- monoclinic TiSrF₅ (C2/c), under 4.5 GPa pressure: GGA-PBEsol lowest optical phonon frequency at Γ (imaginary shown as negative) 49.26 cm^-1
- tetragonal La₂Mg₃Ba (P4/mmm), -4.5% axial strain in the [110] direction: r²SCAN lowest optical phonon frequency at Γ (imaginary shown as negative) 55.94 cm^-1
- Cu3Sn (P63/mmc), +1.5% shear strain between [1-100] and [11-20]: PET-OMAD-S (machine-learned potential) lowest optical phonon frequency at Γ (imaginary shown as negative) 91.12 cm^-1
- rhombohedral Zn₃BeS₄ (R3m): GGA-PBEsol lowest optical phonon frequency at Γ (imaginary shown as negative) 59.13 cm^-1, mean electronic dielectric constant ε∞ 5.894, isotropically averaged refractive index n(λ → ∞) 2.428, ne − no 0.018
- rhombohedral ordered SrS₀.₅Te₀.₅ (R3m): r²SCAN lowest optical phonon frequency at Γ (imaginary shown as negative) 92.44 cm^-1, κl,avg (300 K) 3.154 W m-1 K-1, κph(300 K) perpendicular to the c axis 3.281 W m-1 K-1, κL along the c axis at 300 K 2.899 W m-1 K-1, lattice thermal conductivity (κxx + κyy + κzz)/3 at 300 K with one isotope per element 3.195 W m-1 K-1
- orthorhombic ZnSn₃O₄ (Amm2): MACE-MPA-0+D3(BJ) (machine-learned potential) lowest optical phonon frequency at Γ (imaginary shown as negative) 54.72 cm^-1
- tetragonal PtHfGe₂ (P4/nmm): r²SCAN lowest optical phonon frequency at Γ (imaginary shown as negative) 64.95 cm^-1
- tetragonal ordered In₀.₅Al₀.₅Ge (P4/mmm): PET-MAD-S 1.6 (machine-learned potential) lowest optical phonon frequency at Γ (imaginary shown as negative) 38.56 cm^-1
- hexagonal In₅Sr (P6/mmm), under +3.38% shear between [112̄0] and [0001]: HSE lowest optical phonon frequency at Γ (imaginary shown as negative) 38.79 cm^-1
- cubic MoTaNb₂ (Fm3̄m): GGA-PBEsol lowest optical phonon frequency at Γ (imaginary shown as negative) 165.3 cm^-1, λep 0.657, electronic mean free path ℓ at 300 K 5.675 nm
- rhombohedral Ga₂InTe₂ (R3m): PET-OMat-S (machine-learned potential) lowest optical phonon frequency at Γ (imaginary shown as negative) 51.99 cm^-1
- cubic RhSi₂ (Fm3̄m): PET-MAD-S 1.6 (machine-learned potential) lowest optical phonon frequency at Γ (imaginary shown as negative) 264.6 cm^-1